## Zn₂AlO₂N in Cmc2₁
derived from HSE06, and from the study of doping limits (r2SCAN, against HSE06's band edges) results
separation of the n-type and p-type Fermi-level pinning energies: 1.05 eV